Simulation summary

[r2SCAN+U] BaMnP2O7 (P2_1/c), T/K = 600: a-axis κph within one 100 nm crystallite = 0.92 W/(m·K), grain-interior phonon thermal conductivity parallel to b at 100 nm grain size = 1.1 W/(m·K), grain-interior phonon thermal conductivity parallel to c at 100 nm grain size = 0.73 W/(m·K)
[DFT-r2SCAN] potassium lutetium oxide (KLuO2) (R-3m), T/K = 600: a-axis κph within one 100 nm crystallite = 4.8 W/(m·K), grain-interior phonon thermal conductivity parallel to b at 100 nm grain size = 4.8 W/(m·K), grain-interior phonon thermal conductivity parallel to c at 100 nm grain size = 1.6 W/(m·K)